## HfNi<sub>2</sub>Si<sub>2</sub> [I4/mmm, No. 139]
DFT-r2SCAN results
absolute value of eQV_zz/h at the nickel nucleus: 2.89 MHz
maximum nickel nuclear quadrupole resonance (NQR) frequency: 1.44 MHz
electric field gradient V<sub>zz</sub> at Si: 0.83 ×10²¹ V/m²
Si-site field-gradient asymmetry parameter: 0.00

## Al2TiI4Br4 [C2/m, monoclinic]
r²SCAN+U+rVV10 results
absolute value of eQV_zz/h at the titanium nucleus: 29.6 MHz
maximum titanium nuclear quadrupole resonance (NQR) frequency: 6.18 MHz
electric field gradient V<sub>zz</sub> at I: 37.8 ×10²¹ V/m²
I-site field-gradient asymmetry parameter: 0.85
absolute value of eQV_zz/h at the iodine nucleus: 629 MHz
maximum iodine nuclear quadrupole resonance (NQR) frequency: 170 MHz

## Sr<sub>3</sub>NiScO<sub>6</sub> [C2/c, No. 15]
r²SCAN+U results
absolute value of eQV_zz/h at the scandium nucleus: 33.3 MHz
maximum scandium nuclear quadrupole resonance (NQR) frequency: 7.09 MHz

## CaInGaBi [Pmmm]
r²SCAN+rVV10 results
absolute value of eQV_zz/h at the indium nucleus: 100 MHz
maximum indium nuclear quadrupole resonance (NQR) frequency: 15.5 MHz
electric field gradient V<sub>zz</sub> at Ga: -4.45 ×10²¹ V/m²
Ga-site field-gradient asymmetry parameter: 0.58
absolute value of eQV_zz/h at the gallium nucleus: 18.4 MHz
maximum gallium nuclear quadrupole resonance (NQR) frequency: 9.70 MHz

## SrPdGeN [P4/nmm, No. 129]
DFT-r2SCAN results
absolute value of eQV_zz/h at the germanium nucleus: 70.0 MHz
maximum germanium nuclear quadrupole resonance (NQR) frequency: 11.7 MHz
electric field gradient V<sub>zz</sub> at N: 1.17 ×10²¹ V/m²
N-site field-gradient asymmetry parameter: 0.00
absolute value of eQV_zz/h at the nitrogen nucleus: 0.577 MHz
maximum nitrogen nuclear quadrupole resonance (NQR) frequency: 0.433 MHz

## MgNiIr [Imma, No. 74]
DFT-r2SCAN results
absolute value of eQV_zz/h at the nickel nucleus: 6.51 MHz
maximum nickel nuclear quadrupole resonance (NQR) frequency: 3.36 MHz

## Sr<sub>2</sub>MgAg<sub>6</sub> [P-3m1, No. 164]
DFT-r2SCAN results
absolute value of eQV_zz/h at the magnesium nucleus: 0.990 MHz
maximum magnesium nuclear quadrupole resonance (NQR) frequency: 0.297 MHz
electric field gradient V<sub>zz</sub> at Ag: -4.46 ×10²¹ V/m²
Ag-site field-gradient asymmetry parameter: 0.33

## CsNaMgI<sub>4</sub> [P2<sub>1</sub>/m, No. 11]
r²SCAN+rVV10 results
absolute value of eQV_zz/h at the sodium nucleus: 1.55 MHz
maximum sodium nuclear quadrupole resonance (NQR) frequency: 0.804 MHz
electric field gradient V<sub>zz</sub> at Mg: 0.47 ×10²¹ V/m²
Mg-site field-gradient asymmetry parameter: 0.63
absolute value of eQV_zz/h at the magnesium nucleus: 2.26 MHz
maximum magnesium nuclear quadrupole resonance (NQR) frequency: 0.636 MHz